Au1 Cu6 Sn1 [P$\bar{6}$m2] by HISS -> cell volume V (8 atoms) 110.6 Å³
Mg8PbGe7As12P4 [P1] by r2SCANh -> unit-cell volume (Z = 1) 778.2 Å³
CaMnP2O7 [P21/c] by r2SCAN+U -> unit cell volume 547.4 Å³, number of atoms in the cell 44
Hf1 P2 Pd2 [P$\bar{3}$m1] by DFT-PBEsol -> cell volume V 80.30 Å³, number of atoms in the cell 5
Ag1 Ba1 Bi1 [P$\bar{6}$m2] by PET-MAD-S 1.6 (machine-learned potential) -> volume of the conventional unit cell (Z = 1) 101.2 Å³
B6 Mg1 Ti2 [R$\bar{3}$m] by DFT-PBE -> unit-cell volume (hexagonal axes, 27 atoms) 239.2 Å³, volume per atom 8.860 Å³
Au1 Ir1 Sn4 [P4/mmm] by PET-OMat-S (machine-learned potential) -> cell volume V (6 atoms) 143.1 Å³
potassium hydride [Fm$\bar{3}$m] by optB86b-vdW -> conventional cell volume (8 atoms) 177.2 Å³, volume per atom 22.15 Å³
As3 Hf1 La1 Sn1 [P2$_1$/m] by DFT-r2SCAN (remark: doubtful: this method may have relaxed the cell to another structure than the given one) -> unit cell volume (12 atoms) 297.0 Å³
As4 La1 Sr2 Ta1 [C2/m] by PET-OMat-S (machine-learned potential) -> volume of the conventional unit cell (Z = 2) 427.5 Å³, volume per atom 26.72 Å³
TiZn2Ge [P4/mmm] by DFT-r2SCAN -> conventional cell volume (Z = 1) 58.76 Å³
La3NbO7 [Cmcm] by DFT-HSE06 -> unit cell volume 655.6 Å³, number of atoms in the cell 44
Co1 Pd5 [P$\bar{6}$2m] by DFT-r2SCAN (remark: doubtful: the run may have ended in a false, metastable or unconverged electronic or spin state) -> volume of the conventional unit cell (Z = 1) 86.98 Å³
Al1 Ga1 In2 Sb4 [R3m] by DFT-PBE -> unit cell volume (hexagonal axes) 798.3 Å³, number of formula units Z 3
Bi1 Cs1 Nb2 O7 [P4/mmm] by DFT-PBE -> unit cell volume (11 atoms) 176.6 Å³
dipotassium telluride [Fm$\bar{3}$m] by DFT-r2SCAN -> conventional cell volume 541.7 Å³, number of atoms in the cell 12, volume per atom 45.14 Å³
ordered In$_{0.4}$Ga$_{0.4}$Al$_{0.2}$As$_{0.8}$P$_{0.2}$ [Cm] by DFT-r2SCAN -> cell volume 487.3 Å³, number of atoms in the cell 20, volume per atom 24.36 Å³
MgZn2S3 [P3m1] by DFT (LDA) -> cell volume 120.7 Å³, number of atoms in the cell 6
At8 Cd3 Mg1 [I$\bar{4}$2m] by r2SCAN+D3(BJ) -> unit cell volume 1056 Å³, number of formula units Z 2
titanium(IV) oxide-B by TM -> volume of the unit cell (Z = 8) 290.7 Å³
Ag1 Ni2 Sn1 [F$\bar{4}$3m] by DFT-PBE -> cell volume V (16 atoms) 242.1 Å³
paraelectric lithium metaniobate [R$\bar{3}$c] by DFT-PBE -> cell volume (hexagonal axes, Z = 6) 328.5 Å³, volume per atom 10.95 Å³
Au1 Ca2 Cu1 O4 [P4/mmm] by DFT-r2SCAN -> unit cell volume 110.9 Å³, number of formula units Z 1
F1 La4 N2 [P$\bar{3}$m1] by DFT-PBEsol -> unit cell volume 146.4 Å³, number of formula units Z 1